Calculated properties

Calculations on tetragonal Ba2Cu2MnO2Se2 (space group I4/mmm, No. 139) with LDA (remark: other calculations of this phase find no net moment) yield a magnetic moment per formula unit of 4.35 μB.
With r²SCAN+rVV10, we obtain for monoclinic NaSr4GaAs2Te3 (space group P21/c, No. 14) a magnetic moment per formula unit of 0.00 μB.
Calculations on orthorhombic InS (indium monosulfide) (space group Pbca, No. 61) with r2SCAN yield a magnetic moment per formula unit of 0.00 μB.
With BLYP, we obtain for cubic intermetallic Au7Co (space group Fm-3m, No. 225) (remark: not the ground state) a magnetic moment per formula unit of 1.78 μB.
With r²SCAN+rVV10, we obtain for KTl3Cl4 (space group Im-3m) a magnetic moment per formula unit of 0.00 μB.
With PBE, we obtain for cubic intermetallic ScZrRuAl (space group F-43m, No. 216) a magnetic moment per formula unit of 0.00 μB.
Calculations on Li2CaSiO4 (space group I-42m) with PBE yield a magnetic moment per formula unit of 0.00 μB.
With r²SCAN+rVV10, we obtain for orthorhombic Ce2NSCl2 (space group Pmc21, No. 26) a magnetic moment per formula unit of 1.00 μB.
Calculations on tetragonal intermetallic Cu3Sn (space group I4/mmm, No. 139) with r2SCAN yield a magnetic moment per formula unit of 0.00 μB.
Calculations on orthorhombic intermetallic FePt2Ni (space group Pmm2, No. 25) with TPSS (remark: another spin order may be lower) yield a magnetic moment per formula unit of 4.28 μB.
With PBEsol, we obtain for tetragonal intermetallic Fe4MnPd2Ni (space group P4/mmm, No. 123) (remark: another spin order may be lower) a magnetic moment per formula unit of 15.65 μB.
Calculations on CaDy3Mn4Si4 (space group P4mm) with r2SCAN (remark: 4f moments left out) yield a magnetic moment per formula unit of 0.00 μB.
Calculations on tetragonal intermetallic Fe3Pt2Pd (space group P4/mmm, No. 123) with PBEsol+SOC (remark: another spin order may be lower) yield a magnetic moment per formula unit of 9.62 μB.
Calculations on tetragonal intermetallic RuCoNi (space group I4mm, No. 107) with PBEsol (remark: doubtful; another spin order may be lower) yield a magnetic moment per formula unit of 1.16 μB.
With r2SCAN, we obtain for hexagonal Mn5Ge3C (space group P63/mcm, No. 193) a magnetic moment per formula unit of 13.2 μB.
Calculations on orthorhombic europium magnesium silicide (EuMgSi) (space group Pnma, No. 62) with r2SCAN yield a magnetic moment per formula unit of 7.00 μB.
Calculations on NaCdP (space group P63/mmc) with r2SCAN yield a magnetic moment per formula unit of 0.00 μB.
Calculations on rhombohedral scandium bismuth manganese oxide (ScBiMn2O6) (space group R3, No. 146) with rSCAN yield a magnetic moment per formula unit of 8.0 μB.
With r2SCAN, we obtain for PtCu3Be4 (space group I4/mmm) a magnetic moment per formula unit of 0.00 μB.
With r²SCAN+rVV10, we obtain for monoclinic cesium vanadium selenide (CsV5Se8) (space group C2/m, No. 12) a magnetic moment per formula unit of 10.00 μB.
Calculations on Gd2Y3P4 (space group R-3m) with r²SCAN+rVV10 yield a magnetic moment per formula unit of 0.00 μB.
With PBE, we obtain for NaGd3N2F4 (space group C2/m) a magnetic moment per formula unit of 0.00 μB.
Calculations on hexagonal lutetium iron carbide (Lu3Fe13C2) (space group P6/mmm, No. 191) with PBE (remark: another spin order may be lower) yield a magnetic moment per formula unit of 23.71 μB.
Calculations on triclinic barium silver fluoride (BaAgF6) (space group P-1, No. 2) with r2SCAN yield a magnetic moment per formula unit of 0.00 μB.
Calculations on tetragonal Ca27(SeO)(O2)26 (space group I4mm, No. 107) with r2SCAN yield a magnetic moment per formula unit of 0.00 μB.
Calculations on orthorhombic intermetallic ZrPdAu (space group Fdd2, No. 43) with r²SCAN+rVV10 yield a magnetic moment per formula unit of 0.00 μB.
Calculations on orthorhombic potassium thallium sulfide (KTlS) (space group Pnma, No. 62) with PBEsol yield a magnetic moment per formula unit of 0.00 μB.
With r2SCAN, we obtain for trigonal calcium yttrium carbide (CaY2C) (space group P-3m1, No. 164) a magnetic moment per formula unit of 0.5 μB.
With r2SCAN, we obtain for tetragonal Ba2Ta7O9S (space group I4mm, No. 107) a magnetic moment per formula unit of 0.00 μB.
Calculations on rhombohedral scandium iridium oxide (Sc3IrO6) (space group R-3, No. 148) with r²SCANh yield a magnetic moment per formula unit of 0.00 μB.
With r2SCAN, we obtain for monoclinic SrVSi2O6 (space group C2/c, No. 15) a magnetic moment per formula unit of 0.00 μB.
With r²SCAN+rVV10, we obtain for orthorhombic cesium cerium fluoride (Cs2CeF6) (space group Cmcm, No. 63) a magnetic moment per formula unit of 0.00 μB.